Computed values

GeAsSe in C2/m, no. 12 was studied in GW (G₀W₀@r2SCAN), where its theoretical minimum direct energy gap equals 1.39 eV, its VBM quasiparticle weight Z equals 0.77, its Z_CBM equals 0.79, its theoretical SOC-corrected band gap equals 1.26 eV and its theoretical direct gap Eg,dir with spin-orbit coupling included equals 1.39 eV.
Dy3GaS6 in Cmc2_1, no. 36 was studied in r²SCAN, where its max. phonon frequency equals 382 cm^-1, its highest Γ-point LO phonon wavenumber equals 382 cm^-1, its phonon band center equals 197 cm^-1, its Debye temperature from the mean phonon frequency equals 378 K, its widest phononic band gap equals 8 cm^-1 and its E_ZPE equals 36.6 meV atom⁻¹.
Within r2SCAN+rVV10, CsCuSeBr6 in C2, no. 5 is found to have a ΔE_hull of 135 meV atom⁻¹, an atomisation energy per atom of 2.42 eV atom⁻¹ and a crystal density of 4.05 g/cc.
Within r²SCAN, Rb3Na2OsO6 in C2/m, no. 12 is found to have a cohesive energy per atom with spin-orbit coupling (SOC) of 3.94 eV atom⁻¹.
Ni5AuGa4 in P4/mmm, no. 123 was studied in r²SCAN, where its reflectivity for light of wavelength 450 nm equals 43 %, its reflectivity for light of wavelength 550 nm equals 48 %, its reflectivity for light of wavelength 633 nm equals 56 % and its reflectivity for light of wavelength 650 nm equals 58 %.
Cd4Te3Se in Pmm2 was studied in r2SCAN+rVV10, where its conduction-band effective mass equals 0.10 m_0.
Zr3InN in Cmcm, no. 63 was studied in r²SCAN, where its unsigned quadrupole coupling constant (QCC) of N equals 0.302 MHz and its frequency of the uppermost N NQR line equals 0.274 MHz.
Within BEEF-vdW, Hf3SiO in Cmcm, no. 63 (+4.5% shear strain between [100] and [010]) is found to have an electronic density of states near the Fermi level (within about 0.2 eV) of 0.296 states/eV per atom.
Na on the In site in bixbyite In2O3 (site 24d at 0.28 0 0.25, in the growth that favours it most) was studied in r2SCAN with HSE06 band edges (remark: further charges may be stable), where its ΔEf(q = 0) with the Fermi energy at the VBM equals 3.53 eV, its ΔEf(q = -1) with the Fermi energy at the VBM equals 4.93 eV and its ΔEf(q = -2) with the Fermi energy at the VBM equals 6.51 eV.
Zn3O(SO4)2 in C2/c was studied in HSE06, where its theoretical minimum direct energy gap equals 5.74 eV.
Within PET-OMAD-S (machine-learned potential), Hf3ZrN4 in Pmm2, no. 25 is found to have a lowest optical phonon frequency at Γ (imaginary shown as negative) of 125.6 cm^-1.
Within LDA, NiPdIn4 in P4/mmm, no. 123 is found to have a volume per atom of 19.7 Å3/atom.
Within r²SCAN, SrZnB2O5 in C2, no. 5 is found to have a maximum longitudinal piezoelectric coefficient e33* of 0.75 C/m2, a highest longitudinal piezoelectric charge constant d of 9.5 pC/N, a largest shear piezoelectric strain coefficient of 21.8 pC/N, a hydrostatic d coefficient magnitude of 2.2 pC/N, a maximum longitudinal piezoelectric voltage coefficient g33* of 126 mV m/N and a (k_t²)_max of 4.2 %.
V4W3Cr (110) in P4/mmm, no. 123 (10.7 Å film) was studied in WC (remark: doubtful: it includes the strain energy of another functional's geometry), where its specific surface energy equals 3.26 J/m².
TiAuZn2 in F-43m, no. 216 was studied in r²SCAN, where its G equals 25.5 GPa, its Young's modulus equals 72.0 GPa, its Poisson coefficient equals 0.41, its crystal density equals 10.2 g/cc, its bulk modulus B equals 136 GPa and its elastic anisotropy index Aᵁ equals 21.
Within r2SCAN+rVV10, Y4AuAsTe2 in P2/m, no. 10 is found to have a n(Y 4d) per atom summed over filled states of 2.1, a n(Au 5d) per atom summed over filled states of 9.5, an occupied Au 5d band centre relative to EF of -5.27 eV, a n(As 4s) per atom summed over filled states of 1.5, an occupied As 4s band centre relative to EF of -11.11 eV and a n(As 4p) per atom summed over filled states of 4.0.